DFT results

[r2SCAN+rVV10] RbInS2 (I4/mcm), at 300 K: cubic forces at classical thermal displacements percent of harmonic = 21, four phonon percent of heat carrying phonons scattering = 12, tunnelling percent of conductivity = 3
[r2SCAN+U] CoInGaO4 (Imma): electrons per atom (filled shells, Ga 4s) = 0.5, band centre from the valence band top (filled shells, Ga 4s) = -6.35 eV, electrons per atom (filled shells, Ga 4p) = 0.7, band centre from the valence band top (filled shells, Ga 4p) = -4.16 eV, electrons per atom (filled shells, O 2p) = 5.0, band centre from the valence band top (filled shells, O 2p) = -3.13 eV
[r2SCAN+rVV10 with HSE06 band edges] Fm-3m Ag(100) on Pnma SrSnO3(010) (remark: this method failed a lab check: a barrier's change between two metals on one substrate): electron barrier = 0.846 eV, hole barrier = 2.73 eV
[DFT-r2SCAN] TiTa2N (P4/nmm): density = 12.45 g/cm³, energy above competing phases = 106 meV/atom, cohesive energy = 7.22 eV/atom, states at Fermi level = 0.52 per eV per atom
[r2SCAN+U] NaCoF3 (Cmcm): mean Bader basin volume (Na) = 7.8 Å³, mean Bader basin volume (Co) = 9.1 Å³, mean Bader basin volume (F) = 13.3 Å³
[r2SCAN+rVV10] C22H32N2O5 (P1): elastic constant (C44) = 3.8 GPa, elastic constant (C55) = 3.6 GPa, elastic constant (C66) = 1.8 GPa, elastic constant (C14) = 0.3 GPa, elastic constant (C15) = -1.7 GPa, elastic constant (C16) = -0.7 GPa
[r2SCAN+rVV10] InBr3 (R-3): electron effective mass = 0.43 m_e
[DFT-r2SCAN] BeZn3Te4 (I-42m): mean electronic relative permittivity = 7.603, long-wavelength refractive index (mean over directions) = 2.757, birefringence (extraordinary less ordinary index) = -0.010
[r2SCAN+rVV10] VN(100)/CdCN2(01-12): shortest distance across = 2.22 Å, interface dipole = 0.0466 eV
[DFT-r2SCAN] MgInF6 (Fm-3m): Curie temperature = 100 K, mean field temperature = 142 K, Curie Weiss temperature = 142 K, magnon bandwidth = 648 meV
[DFT-r2SCAN] NiPtSi2 (P2_1/m), at 600 K: median free path (heat carriers) = 22 nm, median speed (heat carriers) = 2.6 km/s, median lifetime (heat carriers) = 7.5 ps
[PET-OMAD-S (machine-learned potential)] SrPdIn3Ga (Cm), -0.5% uniaxial strain along [010]: volume = 22.8 Å³/atom
[DFT-HSE06] HfO2 (Pca2_1), hafnium–oxygen divacancy (V_Hf–V_O) (remark: the host may rearrange around v_Hf–v_O(+1)): net spin moment (charge +1) = 1 μB
[r2SCAN+rVV10] SrPdBi (Pnma): plasma frequency = 3.23 eV, rms Fermi velocity = 4.37 ×10⁵ m/s, resistivity times mean free path = 21.6 ×10⁻¹⁶ Ω m², lowest plasma frequency = 2.56 eV, highest plasma frequency = 4.00 eV, resistivity times mean free path along best axis = 13.8 ×10⁻¹⁶ Ω m²
[r2SCAN+rVV10] Ag(100)/Cu2HgSiTe4(110), lattice match 3 (remark: this method failed a lab check: work of separation): work of separation = 1.23 J/m²
[r2SCAN+rVV10] Np2AuSb4 (P-4m2): magnetic moment = 0.00 μB/atom
[DFT-r2SCAN] Mg5Pd6Al (Immm): nearest neighbours (Pd–Al) = 2.63 Å, nearest neighbours (Mg–Pd) = 2.69 Å
[DFT-r2SCAN] BaRh3B2 (P6/mmm): resistivity times mean free path along worst axis = 25.5 ×10⁻¹⁶ Ω m²
[DFT-r2SCAN] Zr2Co5AlB2 (P4/mbm): magnetic moment = 0.16 μB/atom
[r2SCAN+rVV10] C6H5K2NaO7 (P-1): energy above hull = 104 meV/atom, cohesive energy = 4.97 eV/atom, density = 2.13 g/cm³
[r2SCAN+rVV10] Rb2SrThS4 (P2/m): theoretical least direct gap = 2.70 eV, theoretical band gap with spin-orbit coupling = 2.67 eV
[r2SCAN+U] MgNiPt2O6 (Cmmm), at 300 K: cubic forces at classical thermal displacements percent of harmonic = 12, four phonon percent of heat carrying phonons scattering = 10, tunnelling percent of conductivity = 1
[DFT-r2SCAN] TiNb2Mn (I4/mmm): absorption of a small sphere in water (400 to 700 nm) = 9.6 μm²/μm³, absorption of a small sphere in water (700 to 1350 nm) = 3.7 μm²/μm³
[r2SCAN+rVV10] P4/mmm NbIr(100) on F-43m GaP(110) (remark: this method failed a lab check: work of separation): work of separation = 3.13 J/m²